First-principles data

Crystal  Symmetry  Method  Remark  Result
Mo4 Ta1 W1  Cmmm, No. 65  r2SCAN  -  cell volume (Z = 2) 192.7 Å³
WN  I41md  r2SCAN+SOC  -  unit cell volume 81.35 Å³; number of atoms in the cell 8
lead manganite  P6_3/mmc, No. 194  PET-OMat-S (machine-learned potential)  -  unit-cell volume (Z = 2) 133.4 Å³; volume per atom 13.34 Å³
Ca2LuRuO6  P21/c  r2SCAN  -  volume of the conventional unit cell 248.6 Å³; number of formula units Z 2
Ag4 Nb1 Sc2 Ti1  Pmm2, No. 25  PET-OMat-S (machine-learned potential)  -  volume of the unit cell 150.0 Å³; number of formula units Z 1
Mo6C5  C2/m  WC  -  cell volume V (Z = 2) 246.1 Å³
As1 Br3 Sb2 Sr6  C2/m, No. 12  optB88-vdW  -  unit-cell volume (24 atoms) 854.3 Å³
B2 La1  P6/mmm, No. 191  r2SCAN-L  -  unit cell volume (3 atoms) 41.39 Å³
Co1 Fe2 Ni4 Pt1  Pmmm, No. 47  EAM (force field)  -  unit cell volume 90.74 Å³; number of formula units Z 1
Ge1 Ni2 Si2  I4/mmm, No. 139  MACE-MPA-0 (machine-learned potential)  doubtful: it relaxed to a cell whose proportions differ from the given one's by over 8%  unit cell volume (Z = 2) 143.4 Å³
Ba1 Bi1 Ca1 O6 Sn1  F-43m, No. 216  MACE-MPA-0 (machine-learned potential)  -  unit cell volume (40 atoms) 617.6 Å³
Pt4CoAl5  P4/mmm  PET-OMat-S (machine-learned potential)  -  unit-cell volume 141.4 Å³; number of formula units Z 1
Ge1 Pd1 Te1  P2_13, No. 198  r2SCAN  -  unit-cell volume 253.3 Å³; number of formula units Z 4
L10 PtPd  -  PET-OMat-S (machine-learned potential)  -  unit cell volume (2 atoms) 30.77 Å³
Al11 Ca28  Imm2, No. 44  r2SCAN  -  conventional cell volume 2533 Å³; number of atoms in the cell 78
Ga1 Os4  I4/m, No. 87  optPBE-vdW  -  unit cell volume 145.9 Å³; number of formula units Z 2
HfOsIr  Pnma  r2SCAN  -  unit cell volume (Z = 4) 192.7 Å³
Li2YPuTe4  P2/m  r2SCAN+rVV10  -  conventional cell volume 232.4 Å³; number of atoms in the cell 8; volume per atom 29.05 Å³
Ge1 O4 Si1  P2/m, No. 10  PBEsol  -  unit-cell volume 51.80 Å³; number of formula units Z 1
Al2 As1 P1  I-42d, No. 122  HSE06  -  unit-cell volume 345.8 Å³; number of atoms in the cell 16
In2TeS5  P1  r2SCAN  -  volume of the unit cell (8 atoms) 231.8 Å³; volume per atom 28.98 Å³
rhombohedral Y2Co17  -  r2SCAN  -  volume of the conventional unit cell (hexagonal axes, Z = 3) 715.9 Å³; volume per atom 12.56 Å³
Ca3BeON2  P4/mmm  HSE06  -  unit-cell volume 99.61 Å³; number of formula units Z 1; volume per atom 14.23 Å³
Zr3Ti3In2C2  P-4m2  LDA  -  cell volume 163.7 Å³; number of formula units Z 1